When Tl3V5O14 in P31m is calculated with r²SCAN, the net moment is 0.00 μB/formula unit.

When LuNi2IrB2 in Cmmm is calculated with r²SCAN, the magnetic moment per formula unit is 0.00 μB.

We ran r²SCAN on Ti6Co5Pd in Immm and found that its magnetic moment per formula unit is 5.23 μB.

We ran r2SCAN+rVV10 on Sr3InGeN2 in P21/m and found that its net magnetic moment is 0.00 μB per formula unit.

We ran r²SCAN on Cd5GeAs2S4 in P-4m2 and found that its net magnetic moment is 0.00 μB per formula unit.

We ran HSE on K2HfF6 in Fm-3m and found that its total magnetic moment per formula unit is 0.00 μB.

When Cu2Sn in P63/mmc is calculated with r2SCAN+rVV10, the magnetic moment per formula unit is 0.00 μB.

When Ca2MnNi2 in C2/m is calculated with r²SCAN, the net magnetic moment is 0.00 μB per formula unit.